r2SCAN+U gives KGdCu2F8 in I422 a distance to the convex hull of 21 meV/atom and a mass per unit volume of 4.74 g/cm3.